Calculated properties

1. LaAlOSe2 [P4/nmm]: mBJ directional harmonic mean hole mass ⟨1/m_h*⟩⁻¹ 0.562 mₑ